Calculated properties

With DFT (LDA), we obtain for Mg₃Zn₂Cd₃Te₈ in Pm a unit cell volume (16 atoms) of 493.8 Å³.
Calculations on PdCr₂S₄ in Fd3̄m with DFT-r2SCAN yield a unit cell volume (56 atoms) of 990.6 Å³.